Sc2TaPd9 (space group P4/mmm) by r2SCAN, for its lowest face -> surface energy 1.81 J/m^2, WF 4.38 eV